DFT results

Q: What does HSE06 + SOC give for half-Heusler YPdSb?
A: The undoped Seebeck coefficient with scattering by density of states (300 K) is 551 μV/K, the undoped Seebeck coefficient with scattering by density of states (600 K) is 284 μV/K and the undoped Seebeck coefficient with scattering by density of states (900 K) is 197 μV/K.